* Cu(NO3)2·6H2O (space group P-1, #2): r2SCAN+rVV10 elastic constant (C24) -0.1 GPa, elastic constant (C25) 1.2 GPa, elastic constant (C26) 5.9 GPa, elastic constant (C34) -1.2 GPa, elastic constant (C35) 0.4 GPa, elastic constant (C36) 1.4 GPa
* SrGeAs2 (space group I-42d, #122): r2SCAN+rVV10 (remark: elastically unstable) elastic constant (C11) 110 GPa, elastic constant (C12) 46.3 GPa, elastic constant (C13) 30.5 GPa, elastic constant (C33) 43.4 GPa, elastic constant (C44) 14.8 GPa, elastic constant (C66) -5.5 GPa
* Na2Co5Mo4O16Cl4 (space group P-1, #2): r2SCAN+U elastic constant (C45) 4.4 GPa, elastic constant (C46) -2.2 GPa, elastic constant (C56) -3.3 GPa
* Ca3YAg4 (space group P4/mmm, #123): DFT (r2SCAN) elastic constant (C11) 64.1 GPa, elastic constant (C12) 38.4 GPa, elastic constant (C13) 34.4 GPa, elastic constant (C33) 65.2 GPa, elastic constant (C44) 18.9 GPa, elastic constant (C66) 22.8 GPa
* YAgTeSe (space group P21, #4): r2SCAN+rVV10 and r2SCAN elastic constant (C46) -0.2 GPa
* La4FeOS6 (space group Cm): DFT (r2SCAN) elastic constant (C46) -2.6 GPa
* MnRhIr4 (space group C2/m, #12): DFT (r2SCAN) elastic constant (C44) 161 GPa, elastic constant (C55) 164 GPa, elastic constant (C66) 186 GPa, elastic constant (C15) 43.8 GPa, elastic constant (C25) -32.5 GPa, elastic constant (C35) 2.1 GPa
* CoGa2Al6 (space group Immm, #71): DFT (r2SCAN) elastic constant (C11) 175 GPa, elastic constant (C12) 67.8 GPa, elastic constant (C13) 29.3 GPa, elastic constant (C22) 135 GPa, elastic constant (C23) 64.9 GPa, elastic constant (C33) 172 GPa
* Ni2TiO4 (space group Fd-3m, #227): r2SCAN+U elastic constant (C11) 281 GPa, elastic constant (C12) 153 GPa, elastic constant (C44) 82.8 GPa
* ordered GeSe0.875S0.125 (space group P-1, #2): r2SCAN+rVV10 elastic constant (C45) 0.2 GPa, elastic constant (C46) 0.1 GPa, elastic constant (C56) 0.1 GPa
* pyrite-type PdN2 (space group Pa-3, #205): DFT (r2SCAN) elastic constant (C11) 133 GPa, elastic constant (C12) 34.9 GPa, elastic constant (C44) 36.7 GPa
* Zr2CoRhBi2 (space group Pm, #6): DFT (r2SCAN) elastic constant (C44) 68.7 GPa, elastic constant (C55) 68.4 GPa, elastic constant (C66) 60.3 GPa, elastic constant (C15) 8.8 GPa, elastic constant (C25) -7.9 GPa, elastic constant (C35) 0.2 GPa
* VFe3Ni4 (space group I4/mmm, #139): DFT (r2SCAN) elastic constant (C11) 251 GPa, elastic constant (C12) 176 GPa, elastic constant (C13) 138 GPa, elastic constant (C33) 322 GPa, elastic constant (C44) 130 GPa, elastic constant (C66) 166 GPa
* Zr6C5 (space group C2/c, #15): DFT (r2SCAN) elastic constant (C11) 385 GPa, elastic constant (C12) 89.3 GPa, elastic constant (C13) 97.0 GPa, elastic constant (C22) 379 GPa, elastic constant (C23) 97.8 GPa, elastic constant (C33) 393 GPa
* C9H10N2O5 (space group P-1, #2): r2SCAN+rVV10 elastic constant (C45) 0.4 GPa, elastic constant (C46) 1.1 GPa, elastic constant (C56) 0.7 GPa
* BiCdS2Cl (space group Pnma, #62): DFT (r2SCAN) elastic constant (C11) 59.7 GPa, elastic constant (C12) 33.2 GPa, elastic constant (C13) 31.1 GPa, elastic constant (C22) 85.6 GPa, elastic constant (C23) 26.3 GPa, elastic constant (C33) 54.7 GPa